DFT results

According to HSE06+SOC, electrons in the conduction band of NiAs-type barium oxide in P6_3/mmc, No. 194 has a S (300 K, doping 1e+18 cm⁻³) of -520 μV K⁻¹, a S (300 K, doping 1e+19 cm⁻³) of -324 μV K⁻¹, a S (300 K, doping 1e+20 cm⁻³) of -146 μV K⁻¹ and a S (300 K, doping 1e+21 cm⁻³) of -41 μV K⁻¹. At the DFT-r2SCAN level, tetragonal NaPrCu2F8 in I422, No. 97 shows a net non-4f magnetic moment of 0.00 μB per formula unit. According to r2SCAN+rVV10, tetragonal Pd2SeBr2 in I4_1/amd, No. 141 has a ΔE_hull of 108 meV/atom, a cohesive energy Ec of 3.19 eV atom⁻¹ and a crystallographic density Dx of 4.55 g/cm3. According to r2SCAN+rVV10, orthorhombic Au4ICl3 in Cmm2, No. 35 has a computed band gap of 1.79 eV.